First-principles data

## HfTa2O6 (10-10) [P-3m1], 12.6 Å film
GGA-PBE results
average distance from each atom to its closest neighbor: 2.017 Å
extent of the slab's atomic coordinates along the surface normal: 12.59 Å
separation of the closest pair of atoms: 1.889 Å

## NbTi3Si2Ge2 [Pmm2], +1.6% biaxial strain in the (001) plane, other dimensions held
r²SCAN results
average distance from each atom to its closest neighbor: 2.724 Å
shortest Si–neighbor distance in the first coordination shell: 2.709 Å
maximum first-shell bond length around silicon: 2.985 Å

## MgPbSSe (11-20) [R3m], 6.1 Å film
GGA-PBE results
average distance from each atom to its closest neighbor: 2.587 Å
extent of the slab's atomic coordinates along the surface normal: 4.296 Å
separation of the closest pair of atoms: 2.381 Å

## tetragonal SrMoO4 (0 0 1), 12.2 Å film
GGA-PBE results
average distance from each atom to its closest neighbor: 1.915 Å
extent of the slab's atomic coordinates along the surface normal: 11.01 Å
separation of the closest pair of atoms: 1.763 Å